## BeMg3STe3 [R3m]
HSE06 results
theoretical E_g (direct): 2.680 eV

## paramontroseite VO2 [Pnma], at T = 300 K
r2SCAN+U results
phonon frequency below which 50% of the heat is carried for a grain size of 100 nm: 124 cm-1
phonon frequency below which 90% of the heat is carried for a grain size of 100 nm: 282 cm-1

## Sc2CdO4 [R3m]
r2SCAN results
heat of formation: -3.0 eV/atom

## Y3AuAl3Ge2 [P-62m]
r2SCAN results
real part of the dielectric constant at a wavelength of 633 nm: 4.8
ε″(633 nm): 20